Computed values

r2SCAN meta-GGA gives Ca₄N₂ClF [R3̄m] a unit cell volume (hexagonal axes) of 409.7 Å³, a number of formula units Z of 3 and a volume per atom of 17.07 Å³. DFT (PBEsol) predicts that ordered Cs₀.₅K₀.₅CdSb₀.₅As₀.₅ [P1] has a volume of the unit cell (24 atoms) of 757.0 Å³. r2SCAN+D4 predicts that AlGa₃As₄ [P4̄m2] has a volume of the conventional unit cell of 180.3 Å³ and a number of formula units Z of 1. PET-MAD-S 1.6 (machine-learned potential) predicts that Ga₄ISe₂S [Cm] has a unit cell volume of 435.4 Å³ and a number of formula units Z of 2.